First-principles data

Cu2MgTiO4 (P2/m)
functional: HSE06, on the structure from r2SCAN+U, of the electrons alone, at long wavelengths
refractive index from the HSE06 hybrid functional: 2.325
Δn (HSE06): 0.177

Sr8Be2GeSi5B4O28 (P-4)
functional: HSE06, on the structure from r2SCAN, of the electrons alone, at long wavelengths
refractive index from the HSE06 hybrid functional: 1.689
Δn (HSE06): 0.004